[r2SCAN meta-GGA] Ba3GeO4 [R3m], (11-20) surface (remark: on (11−20), nearest to O): energy barrier for NH3 dissociation from the molecularly adsorbed state (r²SCAN) = 0.27 eV, E_TS for NH3 dissociation in r2SCAN = -0.24 eV, r2SCAN energy of NH3 fragments coadsorbed on neighboring sites = -0.38 eV
[r2SCAN meta-GGA] Sc5GaS4 [I4/m], (001) surface (remark: on (001), N next to Sc, H to Ga and Sc): energy barrier for NH3 dissociation from the molecularly adsorbed state (r²SCAN) = 1.04 eV, dissociative adsorption barrier of gas-phase NH3 (r2SCAN) = 0.09 eV, r2SCAN energy of NH3 fragments coadsorbed on neighboring sites = -0.69 eV, E_TS for NH3 dissociation in r2SCAN = 0.09 eV